Simulation summary

Crystal, Symmetry, Case, Method, Remark, Result, experiment
FeCO₃, "C2/c, no. 15", -, r2SCAN+U, -, ΔE_hull 0.0 meV/atom; D_calc 3.93 g/cm^3, "FeCO3 (siderite, R-3c): density = 3.85 g/cm³ (specific gravity of mineral)"
CuSiO₃, "Pmma, no. 51", -, PBEsol+D3(BJ), not the ground state; doubtful: it includes the strain energy of another functional's geometry, formation enthalpy -1.78 eV atom⁻¹, -
C₁₄H₁₂Br₂N₂Pb(2 0 -1) surface, "C2/c, no. 15", "Br (out of HBr) termination above H, H, H (out of HBr), PbC₁₄N₂H₆, HBr, H, H, H, H, HBr and PbC₁₄N₂H₆", r2SCAN+rVV10, -, outward relaxation of surface Br atoms relative to the slab center -1.00 angstrom, -
BaAu₂GeSeS₃, "P1, no. 1", -, r2SCAN+rVV10, -, "band-gap shift per unit pressure -133 meV/GPa; calculated volume deformation potential of the band gap a_V 4.58 eV; calculated direct band gap deformation potential ∂E_g,dir/∂ln V 5.08 eV; bulk modulus 34.4 GPa", -